Within hybrid DFT (HSE06), NaBiHf2O6 (R3) is found to have a cell volume (hexagonal axes, 30 atoms) of 404.2 Å³.